Simulation summary

Formula, Symmetry, Method, Remark, Magnetic moment [μB per formula unit]
hexagonal ZnInHfN3, "P63mc, hexagonal", r2SCAN, -, 0.00
monoclinic NaMnF4, "P21/c, monoclinic", PBE, -, 4.00
cubic SrIn3, "Pm-3m, cubic", r2SCAN, -, 0.00
cubic FeV, "Pm-3m, cubic", LDA, -, 0.70
tetragonal Co2ZnSn, "I4/mmm, tetragonal", PBEsol, -, 0.4
BaTaO3, Pm-3m, PBEsol, -, 0.00
tetragonal NdBi2O4I, "P4/mmm, tetragonal", HSE06, other calculations of this phase find no net moment, 3.00
orthorhombic TaVAu4Ni2, "C222, orthorhombic", PBEsol, another spin order may be lower, 2.46
Ba3HfO5, Immm, r2SCAN, -, 0.00
monoclinic NaBa17Cr12S36, "C2, monoclinic", HSE06, the magnetic order is undecided, 1.00
Ca3N2, R-3c, r2SCAN+rVV10, -, 0.00
Ba2ZnHfGeO3, P4/nmm, r2SCAN, -, 0.00
orthorhombic Ca2Hg, "Pnma, orthorhombic", r2SCAN+rVV10, -, 0.00
Fe2CoPd3Ni2, Pmmm, AM05, another spin order may be lower, 10.06
TiFe, Pm-3m, r2SCAN, -, 0.00
rhombohedral BaYPt4, "R-3m, rhombohedral", r2SCAN, -, 0.00
triclinic HfTi3O8, "P-1, triclinic", r2SCAN, -, 0.00
GdYSc2O6, Pmn21, HISS, another spin order may be lower, 7.0
orthorhombic GdNiO3, -, PBEsol, -, 7.63
La2GaTe, Cmcm, r2SCAN+rVV10, -, 0.00
orthorhombic La2TaN3, "Immm, orthorhombic", r2SCAN, -, 0.00
cubic LiScPdIn, "F-43m, cubic", PBE, -, 0.00
tetragonal CoNi4, "I4/mmm, tetragonal", HSE12s, -, 5.47
orthorhombic Tl2TeS3, "Pnma, orthorhombic", r2SCAN+rVV10, -, 0.00